crystal  symmetry  system  functional  remark  result
tetragonal HfWO$_{4}$  P$\bar{4}$2$_{1}$m  -  TPSS  -  DOS near E$_{F}$ (about ±0.4 eV) 0.367 states/eV per atom
tetragonal Mg$_{2}$IrSi$_{2}$  P4/mbm  neutral Ir vacancy, cell size N$_{atoms}$ = 40  LAK  -  DOS near E$_{F}$ (about ±0.4 eV) 0.185 states/eV per atom
orthorhombic Ti$_{2}$W$_{10}$Al$_{3}$Cu  Fmm2  -  HISS  -  DOS near E$_{F}$ (about ±0.4 eV) 0.557 states/eV per atom
rhombohedral ordered VSi$_{0.25}$Ge$_{0.75}$  R3  -  r2SCAN  -  DOS near E$_{F}$ (about ±0.4 eV) 0.574 states/eV per atom; maximum zone-centre phonon frequency ω$_{max}$ of the modelled cell 431.0 cm⁻¹; mixing energy relative to VGe and VSi in the P213 structure 8.014 meV atom⁻¹
Sc5SiSeS3  Cm  -  r2SCAN  -  DOS near E$_{F}$ (about ±0.4 eV) 0.427 states/eV per atom; G$_{VRH}$ 60.41 GPa; polycrystalline Young's modulus (Hill) 149.2 GPa; mixing energy relative to Sc$_{5}$SiSe$_{4}$ and Sc$_{5}$SiS$_{4}$ in the I4/m structure 7.678 meV atom⁻¹; Hill-averaged Poisson ratio 0.234; polycrystalline P-wave velocity 6.795 km s⁻¹
cubic Ba$_{2}$ScZrO$_{6}$  Fm$\bar{3}$m  neutral Zr self-interstitial, cell size N$_{atoms}$ = 30  HSE06  -  DOS near E$_{F}$ (about ±0.4 eV) 0.081 states/eV per atom
cubic LaAg$_{4}$Sn  F$\bar{4}$3m  Pb-on-Sn substitution, 25% Pb-doped  PBEsol  -  DOS near E$_{F}$ (about ±0.4 eV) 0.467 states/eV per atom
orthorhombic WCo$_{5}$Pt$_{6}$  Cmmm  -  PBEsol  -  DOS near E$_{F}$ (about ±0.4 eV) 1.105 states/eV per atom; spin polarization ratio near the Fermi energy -51.82 %; G$_{VRH}$ 133.5 GPa; polycrystalline Young's modulus (Hill) 342.4 GPa; largest local magnetic moment (spin contribution) 1.853 μB; Hill-averaged Poisson ratio 0.282
Rh  Fm-3m  -  WC  -  DOS near E$_{F}$ (about ±0.4 eV) 1.421 states/eV per atom
Y5Zr3N8  R-3m  Bi substituting for Zr, 1 in 6  OFR2  -  DOS near E$_{F}$ (about ±0.4 eV) 0.189 states/eV per atom
rhombohedral Hf$_{4}$Nb$_{3}$C$_{6}$  R$\bar{3}$m  -  SOGGA11  -  DOS near E$_{F}$ (about ±0.4 eV) 0.415 states/eV per atom
monoclinic Y$_{3}$Pd$_{8}$Au  Cm  Ag-on-Pd substitution (site 4 of 4), site fraction 1/24  r2SCAN  doubtful: the cells may differ in a second way, such as a distortion that only some of them made, so their differences needn't come from the stated change  DOS near E$_{F}$ (about ±0.4 eV) 0.412 states/eV per atom